Computed values

We ran HSE06+D3 on SiNH₆F (space group R3m, #160) and found that its unit cell volume (hexagonal axes) is 275.9 Å³ and its number of atoms in the cell is 27. We ran r2SCAN+rVV10 on BaBePO₄F (space group Cc, #9) and found that its volume of the conventional unit cell is 392.3 Å³ and its number of atoms in the cell is 32. We ran r²SCAN on Zr4V3Fe3W2 (space group R-3m) and found that its conventional cell volume (hexagonal axes, 72 atoms) is 1180 Å³. We ran PET-OMat-S (machine-learned potential) on CuZrSiP (space group P4/nmm, #129) and found that its cell volume (Z = 2) is 122.1 Å³. We ran MACE-MPA-0 (machine-learned potential) on CuAu-ordered Ga2PAs (space group P-4m2) and found that its conventional cell volume is 88.81 Å³ and its number of formula units Z is 1. When Sn₅Ba (space group P6/mmm, #191) is calculated with RPBE, the unit cell volume is 192.1 Å³ and the number of formula units Z is 1. We ran r2SCAN+U on PdMnF₄ (space group Cmmm, #65) and found that its volume of the conventional unit cell is 162.8 Å³ and its number of formula units Z is 2. When Zr2S (space group P-3m1) is calculated with SevenNet-l3i5 (machine-learned potential), the conventional cell volume is 60.68 Å³ and the number of formula units Z is 1. We ran r2SCAN+D3(BJ) on MgSnO₂ (space group P4mm, #99) and found that its volume of the conventional unit cell is 69.12 Å³ and its number of formula units Z is 1. When Nb3VRh4In2 (space group Amm2) is calculated with HISS, the volume of the conventional unit cell (Z = 2) is 322.6 Å³ and the volume per atom is 16.13 Å³. When GaMg₂AgSe₄ (space group Pmn2₁, #31) is calculated with r²SCAN, the cell volume V is 409.5 Å³ and the number of atoms in the cell is 16. When SiC₃N₄ (space group Pm, #6) is calculated with PET-MAD-S 1.6 (machine-learned potential), the volume of the conventional unit cell is 59.33 Å³, the number of atoms in the cell is 8 and the volume per atom is 7.416 Å³. When W₂SrSi₂C (space group P4/mmm, #123) is calculated with MACE-MPA-0 (machine-learned potential), the volume of the unit cell (6 atoms) is 100.7 Å³ and the volume per atom is 16.78 Å³. When Au₃AgSr₄P₂Sb₂ (space group Imm2, #44) is calculated with HSE, the volume of the conventional unit cell (Z = 2) is 622.1 Å³. We ran rVV10 on Ga₂SeS (space group C2/m, #12) and found that its cell volume V is 387.6 Å³ and its number of formula units Z is 4. We ran PET-OMat-S+D3(BJ) (machine-learned potential) on alpha-quartz SiO2 (space group P3221) and found that its conventional cell volume (Z = 3) is 113.8 Å³ and its volume per atom is 12.65 Å³.